According to r2SCAN, VNb$_{2}$B$_{6}$ (R-3m) has a unit cell volume (hexagonal axes) of 237.9 Å³ and a number of atoms in the cell of 27.
At the r2SCAN level, PbFr$_{2}$F$_{4}$ (Fd-3m) shows a unit cell volume of 1611 Å³ and a number of atoms in the cell of 56.